First-principles data

Compound	Symmetry	Case	Theory	Remark	Result
Zn3CdSeTeS2	Amm2	-	DFT-HSE06	-	highest Γ-point phonon frequency of the simulation cell 288.1 cm⁻¹; alloy formation enthalpy from the Amm2 parent compounds CdZn3SeTe3 and CdZn3SeS3 7.538 meV per atom
AuMnF3	P1	-	r2SCAN+U	-	formation energy -2.18 eV per atom
amorphous Ge24Se65S11	-	-	DFT-r2SCAN	a learned potential made the glass	static relative permittivity 7.596
K7CaY2B15O30	R32	-	DFT-r2SCAN	-	Pugh's ductility index (B/G) 2.18; longitudinal acoustic velocity 5.25 km/s; sound velocity v_T (shear mode) 2.80 km/s; average elastic wave velocity v_m 3.13 km/s; Debye temperature (Θ_D) 388 K; amorphous limit of the lattice thermal conductivity 1.0 W/m·K
Co3Ni	Pmmn	(100) surface, 4.0 Å film	DFT-HSE06	doubtful: it includes the strain energy of another functional's geometry	specific surface energy 1.72 J m⁻²
AlMnCrNb	F-43m	-	DFT-r2SCAN	-	magnetisation μ_0M 0.63 T; spin polarization at the Fermi level -100 %
Lu2Ac2Te5S	Cm	biaxially strained by -0.8% in the (010) plane	DFT-r2SCAN	-	frequency of the lowest Γ-point optical mode (negative values denote imaginary frequencies) 39.18 cm⁻¹
CuIBr5	P-1	-	r2SCAN+rVV10	-	V/N 34.4 Å3/atom
CsK2Cl3	P-3m1	-	GW (G₀W₀@r2SCAN)	-	calculated min. direct gap 8.045 eV
amorphous Si0.53Na0.26Zr0.12Ti0.09O1.61	-	-	r2SCAN+rVV10	a learned potential made the glass	harmonic vibrational heat capacity per unit mass at 500 K 0.875 kJ/(kg K); harmonic vibrational heat capacity per unit mass at 600 K 0.920 kJ/(kg K)
IrPdTe3	Cmc2_1	-	DFT-r2SCAN	-	shear modulus 37.0 GPa; Young's modulus E 99.3 GPa; Poisson's ratio (μ) 0.34; ρ_calc 9.65 g/cm³; bulk modulus (K) 105 GPa; universal anisotropy index (5G_V/G_R + K_V/K_R − 6) 0.12
SnNiSb	Pmn2_1	-	DFT-r2SCAN	-	electric field gradient V_zz at Sb -12.8 ×10²¹ V/m²; asymmetry parameter of the electric field gradient at Sb 0.36; magnitude of the Sb quadrupole coupling constant 168 MHz; highest Sb NQR frequency 49.3 MHz
Ga2RaBr6	R3	-	HSEsol	-	calculated bandgap 4.13 eV
Ca2RaAs2(11-20)	P-3m1	film 4.9 angstroms in thickness	HISS	-	calculated bandgap 1.74 eV
Al2AuAg7Sb	Cm	-	DFT-r2SCAN	-	electronic density of states near the Fermi level (within about 0.4 eV) 0.278 states/eV per atom
Cd5GeBr12	C2/m	-	r2SCAN+rVV10 shifted to the HSE06 gap	-	refractive index in the long-wavelength limit 2.08; optical permittivity ε_opt 4.32; refractive index n (λ = 589 nm) 2.15; long-wavelength refractive-index anisotropy 0.043; birefringence Δn at 589 nm 0.048; Abbe no. 20